Computed values

Calculations on Cr4Al13Si4 (space group F-43m) with r2SCAN yield a square root of the per-axis mean-square displacement (MSD) of Cr at 298 K of 0.057 angstrom, a square root of the per-axis mean-square displacement (MSD) of Al at 298 K of 0.085 angstrom and a square root of the per-axis mean-square displacement (MSD) of Si at 298 K of 0.070 angstrom.
Calculations on thallium bismuth disulfide (space group R3̄m, rhombohedral) with r2SCAN+rVV10 yield a square root of the per-axis mean-square displacement (MSD) of Tl at 298 K of 0.152 angstrom, a square root of the per-axis mean-square displacement (MSD) of Bi at 298 K of 0.110 angstrom and a square root of the per-axis mean-square displacement (MSD) of S at 298 K of 0.114 angstrom.
With r2SCAN+rVV10, we obtain for SnGd₂I₂ (space group P3̄m1, trigonal) a square root of the per-axis mean-square displacement (MSD) of Gd at 298 K of 0.098 angstrom, a square root of the per-axis mean-square displacement (MSD) of Sn at 298 K of 0.093 angstrom and a square root of the per-axis mean-square displacement (MSD) of I at 298 K of 0.117 angstrom.
With r2SCAN, we obtain for orthorhombic gadolinium indate a square root of the per-axis mean-square displacement (MSD) of Gd at 298 K of 0.079 angstrom, a square root of the per-axis mean-square displacement (MSD) of In at 298 K of 0.065 angstrom and a square root of the per-axis mean-square displacement (MSD) of O at 298 K of 0.096 angstrom.
Calculations on TbCuS2 (space group P21/c) with r2SCAN yield a square root of the per-axis mean-square displacement (MSD) of Tb at 298 K of 0.082 angstrom, a square root of the per-axis mean-square displacement (MSD) of Cu at 298 K of 0.116 angstrom and a square root of the per-axis mean-square displacement (MSD) of S at 298 K of 0.083 angstrom.
Calculations on SnGa₄S₇ (space group Pc, monoclinic) with r2SCAN yield a square root of the per-axis mean-square displacement (MSD) of Ga at 298 K of 0.107 angstrom, a square root of the per-axis mean-square displacement (MSD) of Sn at 298 K of 0.143 angstrom and a square root of the per-axis mean-square displacement (MSD) of S at 298 K of 0.119 angstrom.
Calculations on TbBi2O4Cl (space group P4/mmm) with r2SCAN yield a square root of the per-axis mean-square displacement (MSD) of Tb at 298 K of 0.076 angstrom, a square root of the per-axis mean-square displacement (MSD) of Bi at 298 K of 0.075 angstrom, a square root of the per-axis mean-square displacement (MSD) of O at 298 K of 0.084 angstrom and a square root of the per-axis mean-square displacement (MSD) of Cl at 298 K of 0.132 angstrom.
With r2SCAN+rVV10, we obtain for HfBa₄S₆ (space group R3̄c, rhombohedral) a square root of the per-axis mean-square displacement (MSD) of Ba at 298 K of 0.102 angstrom, a square root of the per-axis mean-square displacement (MSD) of Hf at 298 K of 0.083 angstrom and a square root of the per-axis mean-square displacement (MSD) of S at 298 K of 0.098 angstrom.
With r2SCAN+U, we obtain for MnHfO3 (space group R-3) a square root of the per-axis mean-square displacement (MSD) of Mn at 298 K of 0.081 angstrom, a square root of the per-axis mean-square displacement (MSD) of Hf at 298 K of 0.064 angstrom and a square root of the per-axis mean-square displacement (MSD) of O at 298 K of 0.079 angstrom.
Calculations on PtTe (space group R-3m) with r2SCAN+rVV10 yield a square root of the per-axis mean-square displacement (MSD) of Pt at 298 K of 0.096 angstrom and a square root of the per-axis mean-square displacement (MSD) of Te at 298 K of 0.100 angstrom.
Calculations on lithium beryllium silicate (space group C222₁, orthorhombic) with r2SCAN yield a square root of the per-axis mean-square displacement (MSD) of Li at 298 K of 0.106 angstrom, a square root of the per-axis mean-square displacement (MSD) of Be at 298 K of 0.074 angstrom, a square root of the per-axis mean-square displacement (MSD) of Si at 298 K of 0.060 angstrom and a square root of the per-axis mean-square displacement (MSD) of O at 298 K of 0.076 angstrom.
With r2SCAN, we obtain for Cr₄InAgSe₈ (space group F4̄3m, cubic) a square root of the per-axis mean-square displacement (MSD) of Ag at 298 K of 0.116 angstrom, a square root of the per-axis mean-square displacement (MSD) of In at 298 K of 0.092 angstrom, a square root of the per-axis mean-square displacement (MSD) of Cr at 298 K of 0.087 angstrom and a square root of the per-axis mean-square displacement (MSD) of Se at 298 K of 0.089 angstrom.
Calculations on zeta-dimanganese nitride (space group Pbcn, orthorhombic) with r2SCAN yield a square root of the per-axis mean-square displacement (MSD) of Mn at 298 K of 0.073 angstrom and a square root of the per-axis mean-square displacement (MSD) of N at 298 K of 0.074 angstrom.
Calculations on LuCuS2 (space group P3m1) with r2SCAN yield a square root of the per-axis mean-square displacement (MSD) of Lu at 298 K of 0.083 angstrom, a square root of the per-axis mean-square displacement (MSD) of Cu at 298 K of 0.115 angstrom and a square root of the per-axis mean-square displacement (MSD) of S at 298 K of 0.083 angstrom.
Calculations on lithium metagermanate (space group Cmc2₁, orthorhombic) with r2SCAN yield a square root of the per-axis mean-square displacement (MSD) of Li at 298 K of 0.108 angstrom, a square root of the per-axis mean-square displacement (MSD) of Ge at 298 K of 0.071 angstrom and a square root of the per-axis mean-square displacement (MSD) of O at 298 K of 0.088 angstrom.
With r2SCAN, we obtain for NiCa₂N₂ (space group I4/mmm, tetragonal) a square root of the per-axis mean-square displacement (MSD) of Ca at 298 K of 0.078 angstrom, a square root of the per-axis mean-square displacement (MSD) of Ni at 298 K of 0.078 angstrom and a square root of the per-axis mean-square displacement (MSD) of N at 298 K of 0.083 angstrom.
With r2SCAN+rVV10, we obtain for HgGdCsSe₃ (space group Cmcm, orthorhombic) a square root of the per-axis mean-square displacement (MSD) of Cs at 298 K of 0.154 angstrom, a square root of the per-axis mean-square displacement (MSD) of Gd at 298 K of 0.107 angstrom, a square root of the per-axis mean-square displacement (MSD) of Hg at 298 K of 0.140 angstrom and a square root of the per-axis mean-square displacement (MSD) of Se at 298 K of 0.112 angstrom.
Calculations on ullmannite-type IrBiSe with r2SCAN yield a square root of the per-axis mean-square displacement (MSD) of Bi at 298 K of 0.063 angstrom, a square root of the per-axis mean-square displacement (MSD) of Ir at 298 K of 0.059 angstrom and a square root of the per-axis mean-square displacement (MSD) of Se at 298 K of 0.064 angstrom.
With r2SCAN+rVV10, we obtain for Sn₃MgCa₂Te₆ (space group C2/m, monoclinic) a square root of the per-axis mean-square displacement (MSD) of Ca at 298 K of 0.111 angstrom, a square root of the per-axis mean-square displacement (MSD) of Mg at 298 K of 0.150 angstrom, a square root of the per-axis mean-square displacement (MSD) of Sn at 298 K of 0.130 angstrom and a square root of the per-axis mean-square displacement (MSD) of Te at 298 K of 0.110 angstrom.
Calculations on rhombohedral CsGeBr3 (space group R3m) with r2SCAN+rVV10 yield a square root of the per-axis mean-square displacement (MSD) of Cs at 298 K of 0.208 angstrom, a square root of the per-axis mean-square displacement (MSD) of Ge at 298 K of 0.135 angstrom and a square root of the per-axis mean-square displacement (MSD) of Br at 298 K of 0.200 angstrom.
Calculations on GaNiF₆ (space group R3̄, rhombohedral) with r2SCAN+U yield a square root of the per-axis mean-square displacement (MSD) of Ni at 298 K of 0.071 angstrom, a square root of the per-axis mean-square displacement (MSD) of Ga at 298 K of 0.073 angstrom and a square root of the per-axis mean-square displacement (MSD) of F at 298 K of 0.098 angstrom.
With r2SCAN+U, we obtain for NbMnBa₂O₆ (space group C2/c, monoclinic) a square root of the per-axis mean-square displacement (MSD) of Ba at 298 K of 0.074 angstrom, a square root of the per-axis mean-square displacement (MSD) of Mn at 298 K of 0.061 angstrom, a square root of the per-axis mean-square displacement (MSD) of Nb at 298 K of 0.056 angstrom and a square root of the per-axis mean-square displacement (MSD) of O at 298 K of 0.081 angstrom.
Calculations on CrLi₂Cl₄ (space group C2/m, monoclinic) with r2SCAN+U yield a square root of the per-axis mean-square displacement (MSD) of Li at 298 K of 0.202 angstrom, a square root of the per-axis mean-square displacement (MSD) of Cr at 298 K of 0.123 angstrom and a square root of the per-axis mean-square displacement (MSD) of Cl at 298 K of 0.131 angstrom.
Calculations on CsK₂HoP₂O₈ (space group P3̄m1, trigonal) with r2SCAN yield a square root of the per-axis mean-square displacement (MSD) of Cs at 298 K of 0.127 angstrom, a square root of the per-axis mean-square displacement (MSD) of K at 298 K of 0.130 angstrom, a square root of the per-axis mean-square displacement (MSD) of Ho at 298 K of 0.077 angstrom, a square root of the per-axis mean-square displacement (MSD) of P at 298 K of 0.077 angstrom and a square root of the per-axis mean-square displacement (MSD) of O at 298 K of 0.131 angstrom.